Ga5NP3As (space group Imm2) / PBEsol / hole eff. mass (directional harmonic avg.): 0.151 m₀ / GH: 54.13 GPa / Young's modulus (Voigt–Reuss–Hill average): 135.9 GPa / Poisson's ratio (Voigt–Reuss–Hill average): 0.255 / theoretical Vickers hardness (Hv, empirical model): 8.174 GPa
Mg2Cd2SSe3 (space group P3m1) / WC / hole eff. mass (directional harmonic avg.): 0.380 m₀
Cs2SICl3Br2 (space group Fmm2) / PBEsol / hole eff. mass (directional harmonic avg.): 1.049 m₀ / GH: 6.40 GPa / Young's modulus (Voigt–Reuss–Hill average): 16.14 GPa / max. Γ phonon freq. (computed cell): 320.6 1/cm / excess enthalpy over a mechanical mixture of I4/mmm Cs2SCl4Br2 and I4/mmm Cs2SI4Br2: 12.23 meV atom⁻¹ / Poisson's ratio (Voigt–Reuss–Hill average): 0.262
ZrGe4SiN8 (space group R3m) / r2SCAN / hole eff. mass (directional harmonic avg.): 0.981 m₀
K2Mg2SbBi (space group I-4m2) / PBEsol (remark: doubtful: two programs disagree under PBEsol) / hole eff. mass (directional harmonic avg.): 0.480 m₀
RbAu2PSe4 (space group I222) / PBEsol / hole eff. mass (directional harmonic avg.): 0.459 m₀
ZnB2GeO6 (space group R-3) / r2SCAN (remark: doubtful) / hole eff. mass (directional harmonic avg.): 1.936 m₀
TiW2O8 (space group P-3m1), on the lattice of ZrW2O8 / r²SCAN+rVV10 / hole eff. mass (directional harmonic avg.): 3.936 m₀
MgCdHgZnSe4 (space group Pm) / HLE16 (remark: doubtful) / hole eff. mass (directional harmonic avg.): 0.472 m₀
Co4S3OCl4 (space group P3m1) / rVV10 (remark: doubtful) / hole eff. mass (directional harmonic avg.): 2.640 m₀
NaZrPO5 (space group C2/c) / LDA (remark: doubtful) / hole eff. mass (directional harmonic avg.): 0.861 m₀
NaNbS2 (space group P-6m2) / PBEsol / hole eff. mass (directional harmonic avg.): 0.648 m₀